Computed values

ordered CaNi2Sn0.5Ge1.5 [P-4m2]
functional: DFT (r2SCAN)
volume-normalised absorption cross-section of a small spherical particle in water over 400–700 nm: 28 μm²/μm³
volume-normalised absorption cross-section of a small spherical particle in water over 700–1350 nm: 5.3 μm²/μm³

Y5RuAu4 [P4/mmm]
functional: DFT (r2SCAN)
volume-normalised absorption cross-section of a small spherical particle in water over 400–700 nm: 27 μm²/μm³
volume-normalised absorption cross-section of a small spherical particle in water over 700–1350 nm: 7.5 μm²/μm³